Computed values

Mn(C3H6O)2(SCN)2 (P-1)
functional: r²SCAN+rVV10
elastic tensor component C45: 1.3 GPa
elastic tensor component C46: -0.2 GPa
elastic tensor component C56: 0.5 GPa